| crystal | symmetry | theory | average nearest-neighbor distance around Zn (CN = 5) [angstrom] | average nearest-neighbor distance around Cd (CN = 5) [angstrom] |
|---|---|---|---|---|
| MgY2Zn3Cd | Cm, monoclinic | r2SCAN meta-GGA | 2.750 | 2.736 |